DFT results

When IrNi3Si4 (Pm) is calculated with PBEsol, the conventional cell volume (Z = 1) is 100.0 Å³. We ran r2SCAN on Y4InN3 (P63/mmc) and found that its conventional cell volume (Z = 2) is 285.8 Å³. We ran r2SCAN on BaNi4F12 (I4/mmm) and found that its conventional cell volume (Z = 2) is 470.9 Å³. When Rb2CuTaSe4 (Fddd) is calculated with r2SCAN+rVV10, the conventional cell volume is 1937 Å³ and the number of atoms in the cell is 64.